Computed values

DD-RSH-CAM predicts that N on Se's site in Cu2Al2TeSe3 (space group C2) (site 2b at 0 0.76 0.5) has a (0/-) level relative to the valence band maximum of 0.08 eV and a (0/-) level's depth below the conduction band minimum of 2.62 eV.
r²SCAN predicts that CaRhIr2Al4 (space group R-3m, #166) has a formation energy from the elements of -0.9 eV atom⁻¹.
HSE06 gives NaTcF6 (space group R-3, #148) a calculated E_gap of 2.0 eV.
r2SCAN+rVV10 gives Nd2TeS2 (space group P-3m1, #164) a bulk modulus of 64 GPa.
r2SCAN+rVV10 gives amorphous Te0.7Ge0.18Si0.12 (remark: a learned potential made the glass) a high-frequency relative permittivity (ε_∞) of 13.6 and an ε(0) of 25.4.
r2SCAN+rVV10 and r2SCAN predicts that BaY2Te4 (space group Pnma) has a mean LO phonon frequency ω_LO of 21 meV.
r2SCAN with HSE06 band edges gives the point defect Tm_Ca in CaSc2TiO6 (space group R3, #146) (remark: further charges may be stable) a N_unpaired (excluding 4f, q = +1) of 0.00 and a N_unpaired (excluding 4f, q = 0) of 1.
r2SCAN+DMFT at 600 K with a fixed double counting, paramagnetic, with an assumed rate for phonons gives YFe2B2 (space group I4/mmm, #139) (double counting: fixed, bands: r2scan, kelvin: 600) a DMFT-calculated specific electrical resistance at 600 K of 74 μΩ·cm.
PBEsol predicts that Co2Pt (space group C2/m, #12) (FM state) has a formation energy from the elements of 0.0 eV atom⁻¹.
r²SCAN gives CaMg9Al3 (space group C2/m, #12) an Al 3p orbital occupancy per atom of 3.4 and an Al 3p-band center vs. E_F (occupied states) of -2.78 eV.
r²SCAN gives Ta8Co2SiGe (space group P422, #89) a ρ of 14.53 g/cm3, an average nearest-neighbor distance of 2.571 Å, a cell parameter a of 6.174 Å, a c of 4.993 Å, an average nearest-neighbor distance around Si (CN = 10) of 2.586 Å and an average nearest-neighbor distance around Ge (CN = 10) of 2.629 Å.
r²SCAN predicts that Er3O2F5 (space group Pnma, #62) has an energy separation ΔE to the next valence band of 0.00 eV.
r2SCAN+rVV10 predicts that Cs2PbTeSe (space group P21/m) has a formation energy from the elements of -1.0 eV atom⁻¹.
r2SCAN shifted to the HSE06 gap gives CaYb(CN2)Br2 (space group Cm, #8) a n (λ = 589 nm, E at 23° to c) of 1.90, a RI at 589 nm (along b) of 1.91 and a refractive index at 589 nm in a direction 15° from the a axis of 2.16.
r²SCAN predicts that Li6ZnO4 (space group P42/nmc, #137) has a largest phonon frequency in the Brillouin zone of 741 cm-1, a frequency of the uppermost LO branch as q → 0 of 741 cm-1, an average phonon wavenumber of 410 cm-1, a first-moment Debye temperature of 787 K, a largest gap in the vibrational density of states (VDOS) of 0 cm-1 and a zero-point vibrational energy (ZPVE) of 76.3 meV atom⁻¹.
r2SCAN+rVV10 predicts that Rb4Ag3Cl10 (space group I4/mmm, #139) has a Re ε_r at 633 nm wavelength of -0.17 and an absorptive part ε_2 of the complex permittivity for 633 nm light of 0.98.